Q: What does HSE give for interstitial O next to interstitial O in diamond-cubic Ge (Fd-3m)?
A: The pair binding energy for O$_{\mathrm{i}}^{×}$ + O$_{\mathrm{i}}^{×}$ ⇌ (O$_{\mathrm{i}}$-O$_{\mathrm{i}}$)$^{×}$ (> 0 is attractive) is 0.53 eV.

Task: estimate the HSE result for a defect pair of beryllium at the boron position and a boron vacancy in cubic AsB.
Answer: pair binding energy for Be$_{\mathrm{B}}$′ + V$_{\mathrm{B}}^{×}$ + h⁺ ⇌ (Be$_{\mathrm{B}}$-V$_{\mathrm{B}}$)$^{×}$ (> 0 is attractive) 0.64 eV, pair binding energy for Be$_{\mathrm{B}}$′ + V$_{\mathrm{B}}^{×}$ ⇌ (Be$_{\mathrm{B}}$-V$_{\mathrm{B}}$)′ (> 0 is attractive) 0.21 eV, pair binding energy for Be$_{\mathrm{B}}$′ + V$_{\mathrm{B}}$′ ⇌ (Be$_{\mathrm{B}}$-V$_{\mathrm{B}}$)′′ (> 0 is attractive) -0.08 eV and pair binding energy for Be$_{\mathrm{B}}$′ + V$_{\mathrm{B}}$′′ ⇌ (Be$_{\mathrm{B}}$-V$_{\mathrm{B}}$)′′′ (> 0 is attractive) -0.50 eV

Task: estimate the HSE result for a beryllium divacancy in wurtzite BeO (remark: v_Be–v_Be can rearrange into a lower defect).
Answer: pair binding energy for neutral pair from neutral constituents (> 0 is attractive) 0.77 eV

Task: estimate the PBE0 result for a defect pair of aluminum at the silicon position and fluorine at the oxygen position in hafnon (HfO$_4$Si).
Answer: pair binding energy for Al$_{\mathrm{Si}}^{×}$ + F$_{\mathrm{O}}^{•}$ ⇌ (Al$_{\mathrm{Si}}$-F$_{\mathrm{O}}$)$^{•}$ (> 0 is attractive) 0.68 eV and pair binding energy for Al$_{\mathrm{Si}}$′ + F$_{\mathrm{O}}^{•}$ ⇌ (Al$_{\mathrm{Si}}$-F$_{\mathrm{O}}$)$^{×}$ (> 0 is attractive) 1.13 eV

Task: estimate the r²SCAN result for a defect pair of silicon at the aluminum position and an oxygen vacancy in sapphire (Al$_2$O$_3$) (remark: Si_Al–v_O(-3) can rearrange into a lower defect; Si_Al–v_O can rearrange into a lower defect; some electrons of Si_Al(-3) may be the host's own).
Answer: pair binding energy for Si$_{\mathrm{Al}}$′′′ + V$_{\mathrm{O}}^{×}$ ⇌ (Si$_{\mathrm{Al}}$-V$_{\mathrm{O}}$)′′′ (> 0 is attractive) 3.19 eV

Q: What does r²SCAN give for P on S's site next to Se on S's site in 2H-MoS2 (P63/mmc) (remark: P_S–Se_S(-1) has its parts in two layers)?
A: The pair binding energy for P$_{\mathrm{S}}$′ + Se$_{\mathrm{S}}^{×}$ ⇌ (P$_{\mathrm{S}}$-Se$_{\mathrm{S}}$)′ (> 0 is attractive) is 0.03 eV.

Q: What does HSE give for a defect pair of fluorine at the oxygen position and a germanium vacancy in rutile GeO$_2$ (P4$_2$/mnm, tetragonal) (remark: F_O–v_Ge can rearrange into a lower defect; v_Ge can rearrange into a lower defect)?
A: The pair binding energy for E$_F$ at midgap (> 0 is attractive) is 2.54 eV.

Q: What does HSE give for a defect pair of nitrogen at the oxygen position and strontium at the lanthanum position in A-type La$_2$O$_3$ (remark: the host may rearrange around N_O–Sr_La(0))?
A: The pair binding energy for neutral pair from neutral constituents (> 0 is attractive) is 1.46 eV.

Q: What does HSE give for S on Si's site next to Sb on Si's site in diamond cubic Si (Fd-3m)?
A: The pair binding energy for E$_F$ at the VBM (> 0 is attractive) is -0.41 eV, the pair binding energy for E$_F$ at midgap (> 0 is attractive) is 0.70 eV, the pair binding energy for E$_F$ at the CBM (> 0 is attractive) is 1.12 eV and the pair binding energy for neutral pair from neutral constituents (> 0 is attractive) is 1.12 eV.

Q: What does HSE give for Be on Al's site next to Y on Al's site in wurtzite AlN (P63mc) (remark: the host may rearrange around Be_Al–Y_Al(+1))?
A: The pair binding energy for E$_F$ at the VBM (> 0 is attractive) is 0.49 eV.